Q: What does DFT (r2SCAN) give for Ni6CuS8 (R-3, #148)?
A: The mean Bader charge (Cu) is 0.60 e, the mean Bader charge (Ni) is 0.64 e and the mean Bader charge (S) is -0.56 e.

Task: estimate the r2SCAN+rVV10 result for HgCs2TeBr6 (Fm-3m, #225).
Answer: mean Bader charge (Cs) 0.88 e, mean Bader charge (Hg) 0.33 e, mean Bader charge (Te) 1.06 e and mean Bader charge (Br) -0.53 e

Task: estimate the r2SCAN+rVV10 result for Sn2GaInS5 (Cmc21, #36).
Answer: mean Bader charge (In) 1.42 e, mean Bader charge (Ga) 1.29 e, mean Bader charge (Sn) 1.09 e and mean Bader charge (S) -0.98 e

Q: What does r2SCAN+rVV10 give for CuYRaSe3 (Cmcm, #63)?
A: The mean Bader charge (Ra) is 1.49 e, the mean Bader charge (Y) is 1.95 e, the mean Bader charge (Cu) is 0.30 e and the mean Bader charge (Se) is -1.25 e.

Q: What does DFT (r2SCAN) give for SnInAgY (Pmmm, #47)?
A: The mean Bader charge (Y) is 1.53 e, the mean Bader charge (Ag) is -0.55 e, the mean Bader charge (In) is -0.25 e and the mean Bader charge (Sn) is -0.73 e.

Q: What does r2SCAN+rVV10 give for ScCsP2Se3S4 (C2, #5)?
A: The mean Bader charge (Cs) is 0.85 e, the mean Bader charge (Sc) is 1.84 e, the mean Bader charge (P) is 1.15 e, the mean Bader charge (Se) is -0.47 e and the mean Bader charge (S) is -0.89 e.

Q: What does r2SCAN+U give for CrSr3Sb2O9 (P-3m1, #164)?
A: The mean Bader charge (Sr) is 1.64 e, the mean Bader charge (Cr) is 1.83 e, the mean Bader charge (Sb) is 2.85 e and the mean Bader charge (O) is -1.39 e.

Task: estimate the DFT (r2SCAN) result for Sc8GeAs3Se4 (R-3m, #166).
Answer: mean Bader charge (Sc) 1.64 e, mean Bader charge (Ge) -1.93 e, mean Bader charge (As) -1.81 e and mean Bader charge (Se) -1.45 e

Task: estimate the DFT (r2SCAN) result for ScPd9Zn2 (P4/mmm).
Answer: mean Bader charge (Sc) 1.67 e, mean Bader charge (Pd) -0.31 e and mean Bader charge (Zn) 0.56 e

Q: What does r2SCAN+rVV10 give for Al2GaRbI8 (P-3, #147)?
A: The mean Bader charge (Rb) is 0.89 e, the mean Bader charge (Ga) is 0.58 e, the mean Bader charge (Al) is 2.19 e and the mean Bader charge (I) is -0.73 e.

Task: estimate the DFT (r2SCAN) result for CoCu3Sr2Ba2O12 (Pm, #6).
Answer: mean Bader charge (Ba) 1.59 e, mean Bader charge (Sr) 1.64 e, mean Bader charge (Cu) 1.39 e, mean Bader charge (Co) 1.76 e and mean Bader charge (O) -1.03 e

Q: What does DFT (r2SCAN) give for MgAg2F5 (Pbcn, #60)?
A: The mean Bader charge (Ag) is 1.03 e, the mean Bader charge (Mg) is 1.79 e and the mean Bader charge (F) is -0.77 e.